Simulation summary

Formula  Symmetry  System  Functional  Remark  Spin polarization near the Fermi level [%]  Largest on-site spin moment [μ_B]
Mn$_{2}$CoSn  F$\bar{4}$3m  (111)-plane biaxial strain: +2%  DFT-r2SCAN  doubtful: the run may have ended in a false, metastable or unconverged electronic or spin state  81.97  3.932